r2SCAN gives La8Co2Ag3 (C2/m) a DOS at EF of 0.93 per eV per atom.
r2SCAN+U+rVV10 gives Cu2NaK2Br6 (#12) a DOS at EF of 0.26 per eV per atom.
r2SCAN gives InPt6Pd2 (#12) a DOS at EF of 1.16 per eV per atom.
r2SCAN gives Co6Ni3Ir (P21/m) a DOS at EF of 0.62 per eV per atom.
r2SCAN gives Ca7Pd2Ag2 (Imm2) a DOS at EF of 0.48 per eV per atom.
r2SCAN gives ZnIr5Ti4 (#123) a DOS at EF of 0.63 per eV per atom.
r2SCAN gives ZnCo4Fe (#65) a DOS at EF of 0.70 per eV per atom.
r2SCAN gives Hf2Ni3 (I4/mmm) a DOS at EF of 0.47 per eV per atom.
r2SCAN predicts that IrZrLa2P2O2 (#115) has a DOS at EF of 0.18 per eV per atom.
r2SCAN predicts that SnInIrCa (#12) has a DOS at EF of 0.41 per eV per atom.
r2SCAN predicts that Co9ScLa2 (#166) has a DOS at EF of 0.81 per eV per atom.
r2SCAN predicts that Ni2Co7Sc3 (#166) has a DOS at EF of 0.91 per eV per atom.
r2SCAN gives ZnPt6Mn (#123) a DOS at EF of 0.74 per eV per atom.
r2SCAN+rVV10 predicts that IrPt5Se12 (#12) has a DOS at EF of 0.22 per eV per atom.
r2SCAN predicts that Pd2MgSc2 (#127) has a DOS at EF of 0.80 per eV per atom.
r2SCAN+rVV10 gives CaIn2Bi (I-4m2) a DOS at EF of 0.38 per eV per atom.